Computed values

Task: estimate the HSEsol result for ZnSnO3 (zinc tin oxide) in R32, rhombohedral.
Answer: unit cell volume (hexagonal axes, Z = 6) 332.3 Å³ and volume per atom 11.08 Å³

Q: What does r2SCAN+U give for FeCrO3 in R-3?
A: The cell volume (hexagonal axes, 30 atoms) is 298.2 Å³ and the volume per atom is 9.940 Å³.